Computed values

Calculations on Fe4SnC2Se (P-6m2, No. 187) with DFT (r2SCAN) yield a cell volume of 96.36 Å³, a number of formula units Z of 1 and a volume per atom of 12.04 Å³.
With DFT (r2SCAN), we obtain for LiSr2Nb5O10 (Cmc21, No. 36) a cell volume of 923.8 Å³ and a number of atoms in the cell of 72.
Calculations on RbKNaAs (P63mc, No. 186) with rSCAN yield a cell volume (8 atoms) of 274.6 Å³.
Calculations on Zr3Mo2Co2Si2 (R-3m, No. 166) with DFT (r2SCAN) yield a cell volume (hexagonal axes) of 450.6 Å³ and a number of formula units Z of 3.
Calculations on Mn2FeO6 (P3, No. 143) with r2SCAN+U yield a cell volume of 167.8 Å³, a number of atoms in the cell of 18 and a volume per atom of 9.320 Å³.
With DFT (PBE), we obtain for NiAl (P-6m2, No. 187) a cell volume of 25.17 Å³ and a number of atoms in the cell of 2.
With HSEsol, we obtain for LaCoGe3 (I4mm, No. 107) a cell volume of 178.1 Å³ and a number of atoms in the cell of 10.
Calculations on Pt2BiSn (P-6m2) with DFT (PBE) yield a cell volume of 89.12 Å³ and a number of atoms in the cell of 4.
Calculations on Hf2Ge2SeS (P4mm, No. 99) with DFT-LDA yield a cell volume of 103.3 Å³ and a number of formula units Z of 1.
Calculations on InSeI (C2/m, No. 12) with PET-OMat-S+D3(BJ) (machine-learned potential) yield a cell volume (Z = 4) of 404.0 Å³.
With DFT (PBE), we obtain for RbCu4S3 (P4/mmm) a cell volume (8 atoms) of 147.2 Å³ and a volume per atom of 18.39 Å³.
With DFT (PBEsol), we obtain for NbW2Mo (P2/m, No. 10) a cell volume of 63.81 Å³, a number of atoms in the cell of 4 and a volume per atom of 15.95 Å³.
With hybrid DFT (HSE06), we obtain for V6SnSb (Pm-3, No. 200) a cell volume of 117.2 Å³ and a number of atoms in the cell of 8.
With PET-OMAD-S (machine-learned potential), we obtain for CaZnGe (P63/mmc, No. 194) a cell volume of 125.6 Å³ and a number of formula units Z of 2.
With DFT (r2SCAN), we obtain for Sr3Sc2O6 (I4/mmm, No. 139) a cell volume (22 atoms) of 330.2 Å³.
With r2SCAN+D3(BJ), we obtain for MoW3Se7Te (P3m1, No. 156) a cell volume of 252.9 Å³, a number of formula units Z of 1 and a volume per atom of 21.07 Å³.
Calculations on Zr3TiO (Pm-3m, No. 221) with MACE-MPA-0 (machine-learned potential) yield a cell volume of 89.53 Å³ and a number of atoms in the cell of 5.
Calculations on BaSr2Pd2 (Cmc21, No. 36) with DFT (r2SCAN) yield a cell volume (20 atoms) of 689.5 Å³.
Calculations on MnGeF6 (P-1, No. 2) with DFT (r2SCAN) yield a cell volume of 101.9 Å³, a number of atoms in the cell of 8 and a volume per atom of 12.73 Å³.
With PET-OMat-S (machine-learned potential), we obtain for Y2ScZn6Al6 (Fmmm) a cell volume (60 atoms) of 1093 Å³ and a volume per atom of 18.22 Å³.
Calculations on Ni2MnBr6 (P-31m, No. 162) with r2SCAN+U yield a cell volume of 237.2 Å³, a number of atoms in the cell of 9 and a volume per atom of 26.35 Å³.
With DFT (PBEsol), we obtain for Ru3Ni3Ge2Si2 (Cm, No. 8) a cell volume of 270.9 Å³ and a number of atoms in the cell of 20.
With DFT (r2SCAN), we obtain for IrCuZn3 (Cmmm, No. 65) a cell volume of 263.4 Å³ and a number of atoms in the cell of 20.
With SevenNet-0 (machine-learned potential), we obtain for CrAs2 (Pnnm, No. 58) (remark: not the ground state; doubtful: it relaxed to a cell whose proportions differ from the given one's by over 8%) a cell volume of 101.2 Å³ and a number of formula units Z of 2.
With SevenNet-l3i5 (machine-learned potential), we obtain for Nb2Ru (I4/mcm, No. 140) a cell volume (12 atoms) of 211.7 Å³ and a volume per atom of 17.64 Å³.
Calculations on ScCo2In (Cmmm, No. 65) with DFT (PBEsol) yield a cell volume (Z = 2) of 114.5 Å³.
Calculations on La2GdO3 (P-3m1) with DFT (r2SCAN) yield a cell volume of 97.26 Å³ and a number of formula units Z of 1.
Calculations on TlYO3 (P63cm, No. 185) with DFT (r2SCAN) yield a cell volume of 447.0 Å³ and a number of formula units Z of 6.
With DFT (r2SCAN), we obtain for Ca2HgO3 (Amm2, No. 38) a cell volume (Z = 6) of 548.3 Å³ and a volume per atom of 15.23 Å³.
With r2SCAN+rVV10, we obtain for CaCu4As2 (R-3m, No. 166) a cell volume (hexagonal axes) of 328.0 Å³, a number of atoms in the cell of 21 and a volume per atom of 15.62 Å³.
With DFT (PBEsol), we obtain for Hf4ZnIn3 (I4/mmm) a cell volume (16 atoms) of 318.7 Å³.
Calculations on Pt6GaSb (P4/mmm) with DFT (r2SCAN) yield a cell volume of 126.1 Å³ and a number of atoms in the cell of 8.